Simulation summary

crystal & space group & method & result \\
\hline
gold (Au) & #225 & WC & unit cell volume 69.66 Å³; number of atoms in the cell 4 \\
Al$_{3}$B$_{2}$GaN$_{6}$ & #8 & PET-OMAD-S (machine-learned potential) & unit cell volume 234.8 Å³; number of formula units Z 2 \\
Ca2SnAsBr5 & P3m1, no. 156 & r2SCAN+rVV10 & unit cell volume 288.2 Å³; number of atoms in the cell 9 \\
HgCd3Te4 & Pmm2 & r²SCAN & unit cell volume (8 atoms) 282.5 Å³ \\
Ca$_{2}$MgO$_{6}$Te & #12 & r²SCAN & unit cell volume 234.2 Å³; number of atoms in the cell 20 \\
CuHf$_{2}$Ir$_{3}$Si$_{4}$ & #115 & r²SCAN & unit cell volume 152.8 Å³; number of atoms in the cell 10 \\
Ni$_{2}$YZn$_{4}$ & #139 & r2SCAN+rVV10 & unit cell volume 200.0 Å³; number of formula units Z 2 \\
Al$_{2}$BeC$_{2}$ & #164 & r²SCAN & unit cell volume (10 atoms) 100.6 Å³ \\
Ag$_{4}$As$_{4}$Ba$_{3}$ & #71 & r²SCAN & unit cell volume (Z = 2) 547.8 Å³; volume per atom 24.90 Å³ \\
Ga$_{2}$MnTi & #123 & r²SCAN & unit cell volume (4 atoms) 59.60 Å³ \\
Se$_{5}$Ti & #63 & r2SCAN+rVV10 & unit cell volume (24 atoms) 585.6 Å³ \\
GeNiZr & #62 & GGA-PBEsol & unit cell volume (12 atoms) 182.9 Å³ \\
AlLa$_{2}$O$_{6}$V & #123 & GGA-PBEsol & unit cell volume (Z = 1) 111.5 Å³; volume per atom 11.15 Å³ \\
In$_{2}$O$_{3}$W & #1 & r²SCAN & unit cell volume (Z = 13) 1390 Å³ \\
KAuF4 & I4/mcm & r²SCAN & unit cell volume 409.0 Å³; number of atoms in the cell 24; volume per atom 17.04 Å³ \\
L12 GeNi$_{3}$ & - & OFR2 & unit cell volume 43.83 Å³; number of formula units Z 1 \\
ZnSnN2 & P-4m2 & GGA-PBE & unit cell volume 55.65 Å³; number of atoms in the cell 4; volume per atom 13.91 Å³ \\
Ga$_{2}$InSb$_{3}$ & #44 & rev-vdW-DF2 & unit cell volume (Z = 2) 386.1 Å³ \\
Al$_{2}$Se$_{2}$SrTe$_{2}$ & #66 & r2SCAN+rVV10 & unit cell volume (28 atoms) 843.1 Å³; volume per atom 30.11 Å³ \\
CdHgSeTe & #25 & PET-MAD-S 1.6+D3(BJ) (machine-learned potential) & unit cell volume 126.7 Å³; number of atoms in the cell 4 \\
LuNbO4 & Cmmm & GGA-PBE & unit cell volume 154.7 Å³; number of formula units Z 2 \\
BaCuF$_{7}$In & #15 & r2SCAN+U & unit cell volume 567.6 Å³; number of formula units Z 4 \\
AuLi$_{3}$ & #225 & GGA-PBE & unit cell volume 246.7 Å³; number of atoms in the cell 16; volume per atom 15.42 Å³ \\
Mg2Ir5BeB2 & P4/mbm & r²SCAN & unit cell volume 244.0 Å³; number of atoms in the cell 20; volume per atom 12.20 Å³ \\
ordered Si$_{0.375}$Ge$_{0.625}$ & #6 & GFN1-xTB (tight binding) & unit cell volume (8 atoms) 187.0 Å³ \\
molybdenum phosphide (MoP) & #194 & GGA-PBE & unit cell volume (4 atoms) 58.10 Å³ \\
MoS$_{2}$Se$_{2}$W & #6 & rev-vdW-DF2 & unit cell volume 235.0 Å³; number of formula units Z 2 \\
NaTiS2 & R-3m & GGA-PBEsol & unit cell volume (hexagonal axes) 209.7 Å³; number of formula units Z 3 \\
lithium tetrahydroborate (LiBH$_{4}$) & #186 & r²SCAN & unit cell volume (12 atoms) 95.04 Å³ \\
As$_{3}$Mo$_{2}$SbTe$_{4}$ & #156 & HSE06+D3 & unit cell volume 467.0 Å³; number of formula units Z 2 \\
AlCuInLiTe$_{4}$ & #82 & GGA-PBEsol & unit cell volume 468.6 Å³; number of atoms in the cell 16 \\
As$_{4}$B$_{3}$Ga & #25 & GGA-PBEsol & unit cell volume (Z = 1) 125.4 Å³ \\